Calculated properties

Q: What does r2SCAN+rVV10 give for CuAu(101) bonded to BaF2(110) (remark: this method failed a lab check: a work of adhesion's change between two substrates)?
A: The work of separation W_sep is 0.41 J/m², the work of adhesion (lesser of the work of separation and twice the metal surface energy) is 0.41 J/m² and the contact angle is 135 degrees.

Q: What does PET-OMAD-S (machine-learned potential) give for MoNb (Fd-3m)?
A: The enthalpy of formation is -0.08 eV atom⁻¹.

Task: estimate the r2SCAN meta-GGA result for CuScSn2S5 (Cmc21).
Answer: nearest-neighbour bond length d(Cu–S) 2.25 angstrom, nearest-neighbour bond length d(Sn–S) 2.46 angstrom and nearest-neighbour bond length d(Sc–S) 2.51 angstrom

Task: estimate the PBEsol, for the best-conducting or the mean polarisation result for La5Sn2Bi2 (Cmce) (wavelength: 633, thickness: 10) (remark: above a zero of ε1 at 0.63 eV that is too damped to count).
Answer: Epl of the lowest plasmon mode (best-conducting or average polarization) 12.20 eV

Q: What does HSE06 hybrid DFT give for Cu3Mn3O8 (R-3m)?
A: The maximum absolute local magnetic moment on Mn (atomic-sphere integration) is 2.98 μB, the maximum absolute local magnetic moment on Cu (atomic-sphere integration) is 0.75 μB and the maximum absolute local magnetic moment on O (atomic-sphere integration) is 0.15 μB.

Q: What does TASK give for Ga4Al2AsSb5 (C2)?
A: The hole conductivity effective mass (directional harmonic mean) is 0.168 mₑ.

Task: estimate the r2SCAN meta-GGA result for CaNiCu (Cm).
Answer: ⟨q_Bader⟩(Ca) 1.27 e, ⟨q_Bader⟩(Ni) -0.68 e and ⟨q_Bader⟩(Cu) -0.59 e

Q: What does r2SCAN meta-GGA give for the (001) face of Zr3PbO (Cmcm) (terminated by Zr over O and, on the other side, terminated by ZrPb over Zr)?
A: The averaged surface energy E_surf is 1.48 J/m² and the mean direction-averaged surface stress (tensile positive) is 3.3 N/m.

Task: estimate the r2SCAN+rVV10 result for P42/mnm CrO2(110) on Fm-3m Cu(110), fit 2.
Answer: work of separation W_sep 2.14 J/m², minimum interfacial distance 1.86 angstrom and contact potential difference Φ(CrO2) − Φ(Cu) 1.51 eV

Task: estimate the r2SCAN meta-GGA result for Ba2TiSnO6 (C2/m) (on the lattice of Ba2PbSnO6) (remark: without LO-TO splitting).
Answer: highest Γ-point phonon frequency 626 1/cm

Task: estimate the r2SCAN meta-GGA result for Li8Nd7Ge10 (Cmmm).
Answer: ε2 at 0.5 eV excluding the intraband (Drude) term 42, ε2 at 0.75 eV excluding the intraband (Drude) term 21, ε2 at 1 eV excluding the intraband (Drude) term 17, ε2 at 1.25 eV excluding the intraband (Drude) term 15, ε2 at 1.5 eV excluding the intraband (Drude) term 15 and ε2 at 2 eV excluding the intraband (Drude) term 17

Task: estimate the r2SCAN meta-GGA result for Sr2YCu3O7 (Pmmm).
Answer: elastic shear modulus 61.9 GPa, E 162 GPa, Poisson's ratio 0.31, calculated density 5.83 g/cm³, bulk modulus −V(∂P/∂V) 137 GPa and elastic anisotropy (universal index) 0.86

Q: What does r2SCAN meta-GGA give for Ti6Nb4CoPd (I4/mmm) (remark: without LO-TO splitting)?
A: The highest Γ-point phonon frequency is 268 1/cm.

Q: What does r2SCAN meta-GGA give for the crystalline Ti3ScN4–a-HfSiO4 interface (remark: a learned potential made the glass)?
A: The vacuum WF of the gate electrode with the dielectric removed is 2.351 eV and the unrelaxed interfacial separation energy per unit area is 1.086 J/m².

Q: What does r2SCAN+U give for AgNiF6 (P21/c) (at 600 K)?
A: The κL along a is 3.4 W/(m K), the κL along b is 3.9 W/(m K) and the c-axis phonon thermal conductivity kph is 3.4 W/(m K).

Q: What does r2SCAN meta-GGA give for the (001) surface of Sr3Al4O9 (P-1) (ending in Al over 3 O, from the bulk band edges)?
A: The valence band maximum below the vacuum level is 6.02 eV.